Simulation summary

formula  space group  case  experiment  theory  calculated electronic band gap [eV]
tetragonal palladous oxide  #131  P = 10 GPa  PdO (P42/mmc) at ambient pressure: optical gap 0.8 eV (298 K, Kramers-Kronig analysis)  HSE06  0.95
ordered ZnSe0.5S0.5  #115  -  -  HSE06@PBE  2.73
NaMgAs  #129  -  -  PBE0@PBE  2.31
ZnSnSb2  I-42d  -  band gap 0.4 eV (chalcopyrite, 298 K)  HSE06  0.49
PbHgF4  I41/amd  start: r²SCAN  -  GW (G0W0 from r2SCAN)  4.82
Pb3Pt7Se12  #8  -  -  HSE06  1.15
ordered Mo0.5W0.5GeSi  #99  m/n superlattice, m = 1, n = 1  -  TPSS  0.00
Ga2B3N3Te2  #143  -  -  HSE06+D3  1.22